Simulation summary

Calculations on Mn4 O9 Ta2 (space group P-3c1, no. 165) with r2SCAN with independent particles and HSE06's gap, at 589 nm yield a birefringence at 589 nm, if that lies below the direct gap of 0.096 and a refractive index at 589 nm, if that lies below the direct gap of 2.17.